DFT results

## non-crystalline ZrSiO4, hafnium-for-zirconium substitution (HfZr), mean over sites
DFT-HSE06 results
remark: this method missed its lab check; a learned potential made the glass
E_vert(+1→0) referenced to the valence band maximum: 2.43 eV
vertical trap depth below the conduction band edge for q = +1 → 0: 3.13 eV

## non-crystalline Ta2O5, osmium-for-tantalum substitution (OsTa), mean over sites
DFT-HSE06 results
remark: this method missed its lab check; a learned potential made the glass
E_vert(-1→0) referenced to the valence band maximum: 2.20 eV
vertical trap depth below the conduction band edge for q = -1 → 0: 2.69 eV
E_vert(-1→-2) referenced to the valence band maximum: 4.46 eV
vertical trap depth below the conduction band edge for q = -1 → -2: 0.43 eV
E_vert(-2→-1) referenced to the valence band maximum: 2.93 eV
vertical trap depth below the conduction band edge for q = -2 → -1: 1.95 eV

## non-crystalline ZrO2, ytterbium-for-zirconium substitution (YbZr), mean over sites
DFT-HSE06 results
remark: this method missed its lab check; a learned potential made the glass
E_vert(0→-1) referenced to the valence band maximum: 2.50 eV
vertical trap depth below the conduction band edge for q = 0 → -1: 2.69 eV
E_vert(-2→-1) referenced to the valence band maximum: 3.73 eV
vertical trap depth below the conduction band edge for q = -2 → -1: 1.48 eV

## amorphous Ga2O3, interstitial O, mean over sites
DFT-HSE06 results
remark: this method missed its lab check; a learned potential made the glass
E_vert(+1→0) referenced to the valence band maximum: 3.52 eV
vertical trap depth below the conduction band edge for q = +1 → 0: 0.23 eV
E_vert(-2→-1) referenced to the valence band maximum: 0.44 eV
vertical trap depth below the conduction band edge for q = -2 → -1: 3.31 eV

## non-crystalline SiN1.333, palladium-for-silicon substitution (PdSi), mean over sites
DFT-HSE06 results
remark: this method missed its lab check in oxides; a learned potential made the glass
E_vert(0→-1) referenced to the valence band maximum: 2.19 eV
vertical trap depth below the conduction band edge for q = 0 → -1: 2.02 eV
E_vert(-1→0) referenced to the valence band maximum: 0.39 eV
vertical trap depth below the conduction band edge for q = -1 → 0: 3.84 eV
E_vert(-1→-2) referenced to the valence band maximum: 2.72 eV
vertical trap depth below the conduction band edge for q = -1 → -2: 1.49 eV

## non-crystalline InGaZnO4, arsenic-for-gallium substitution (AsGa), mean over sites
DFT-HSE06 results
remark: this method missed its lab check; a learned potential made the glass; only 2 of 6 sites gave a value
E_vert(+1→0) referenced to the valence band maximum: 2.95 eV
vertical trap depth below the conduction band edge for q = +1 → 0: -0.22 eV

## amorphous In2O3, Ag on In's site, mean over sites
DFT-HSE06 results
remark: this method missed its lab check; a learned potential made the glass; often inside a band
E_vert(-1→-2) referenced to the valence band maximum: 3.23 eV
vertical trap depth below the conduction band edge for q = -1 → -2: -1.13 eV

## amorphous Y2O3, Sr on Y's site, mean over sites
DFT-HSE06 results
remark: this method missed its lab check; a learned potential made the glass; only 1 of 6 sites gave a value
E_vert(-1→0) referenced to the valence band maximum: -0.18 eV
vertical trap depth below the conduction band edge for q = -1 → 0: 5.40 eV